Computed values

BaSrZn2O2Te2 in No. 156 / r2SCAN / NLO coefficient d_powder: 3.46 pm/V / largest second-harmonic generation d coefficient for all-parallel polarisations: 6.92 pm/V / Miller's rule coefficient Δ: 0.039 pm/V
Mg2C3 in Pnnm / r2SCAN / Pugh's ratio B/G: 1.95 / speed of longitudinal sound waves: 8.50 km/s / transverse wave speed cT: 4.69 km/s / average sound speed v_avg: 5.23 km/s / characteristic Debye temperature Θ: 670 K / minimum lattice thermal conductivity κ_min: 1.8 W/(m K)
Rb3K(CO3)2 in No. 164 / r2SCAN / E(VB) − E(VB−1): 0.03 eV
Mn2TaSe6 in C2/m / r²SCAN+rVV10 / theoretical density: 6.44 g cm⁻³ / energy relative to competing phases: 25 meV per atom / cohesive energy (E_coh): 4.25 eV/atom / D(EF): 0.35 per eV per atom
AlInSi2O7 in C2 / PBEsol / static dielectric constant κ: 12.1
MgGa2SiAs4(102) in No. 121 / r2SCAN / r2SCAN molecular adsorption energy of H2: -0.09 eV
CsBe4As3 in P4/mmm / r²SCAN+rVV10 / magnetization M: 0.00 μB/atom
BaSr2MnBr8 in No. 10 / r²SCAN+U+rVV10 / distance to the convex hull: 91 meV per atom / theoretical density: 3.95 g cm⁻³
tetragonal Ba2SnO4 (001)/hexagonal MoTe2 (0001) / r²SCAN+rVV10 with HSE06 band edges / VBO (Ba2SnO4 − MoTe2): -0.444 eV / CBO (Ba2SnO4 − MoTe2): 2.77 eV
cubic LaPb3 (110)/cubic ZnSe (110) interface / r²SCAN+rVV10 (remark: this method failed a lab check: work of separation) / ideal work of separation: 0.724 J/m²
Ba2AgCuTe2F2 in P-4m2 / r2SCAN / cell volume per atom: 24.1 A^3/atom
InAl3N3As in No. 6, external pressure of 4 GPa / HSE06 / frequency of the lowest Γ-point optical mode (negative values denote imaginary frequencies): 81.21 cm-1